1. ordered GeTe₀.₈₇₅Se₀.₁₂₅ (space group R3m): r²SCAN + spin-orbit coupling (remark: The undoped crystal's own electrons and holes change the coefficient by 10 μV/K or more up to 10¹⁸ per cm³ at 600 K and up to 10¹⁹ at 900 K, and the second set's often at heavier doping and lower temperature too. Those values hang on the gap, and on giving electrons and holes the same relaxation time. r2SCAN usually makes a gap too narrow. HSE06 gives these bands a gap of 0.52 eV) number density of carriers of each sign without doping at room temperature 8.2e+15 cm^-3, number density of carriers of each sign without doping at 600 K 9.2e+17 cm^-3, number density of carriers of each sign without doping at 900 K 7.1e+18 cm^-3
2. Bi2OS2 (space group P4/nmm): r²SCAN + spin-orbit coupling (remark: The undoped crystal's own electrons and holes change the coefficient by 10 μV/K or more up to 10¹⁸ per cm³ at 600 K and up to 10¹⁹ at 900 K, and the second set's often at heavier doping and lower temperature too. Those values, of which some even have their sign reversed, hang on the gap, and on giving electrons and holes the same relaxation time. r2SCAN usually makes a gap too narrow. HSE06 gives these bands a gap of 0.64 eV) number density of carriers of each sign without doping at room temperature 2.2e+15 cm^-3, number density of carriers of each sign without doping at 600 K 6.2e+17 cm^-3, number density of carriers of each sign without doping at 900 K 5e+18 cm^-3
3. Ge2TeSe (space group R-3m): HSE06 + spin-orbit coupling number density of carriers of each sign without doping at room temperature 4.8e+14 cm^-3, number density of carriers of each sign without doping at 600 K 1.8e+17 cm^-3, number density of carriers of each sign without doping at 900 K 2.4e+18 cm^-3
4. Tl₂HgSnSe₄ (thallium mercury tin selenide) (space group I-42m): r²SCAN + spin-orbit coupling (remark: The undoped crystal's own electrons and holes change the coefficient by 10 μV/K or more up to 10¹⁹ per cm³ at 900 K, and the second set's often at heavier doping and lower temperature too. Those values hang on the gap, and on giving electrons and holes the same relaxation time. r2SCAN usually makes a gap too narrow. HSE06 gives these bands a gap of 0.91 eV) number density of carriers of each sign without doping at 600 K 3.5e+16 cm^-3, number density of carriers of each sign without doping at 900 K 7.8e+17 cm^-3